First-principles data

[HSE06 + spin-orbit coupling] tetragonal copper(I) phosphate [I-42m, #121]: undoped Seebeck coefficient (900 K) = -596 μV/K
[r2SCAN+rVV10 with HSE06 band edges] TaSi2(10-10) deposited on Nb2O5(001) (remark: this method failed a lab check: a barrier's change between two metals on one substrate): electron barrier = 0.27 eV, hole barrier = 3.84 eV